{"compound": "WFePt2", "space_group": "P4/mmm", "method": "DFT (LDA)", "remark": "other calculations of this phase find no net moment", "magnetic moment [μB/formula unit]": 3.17}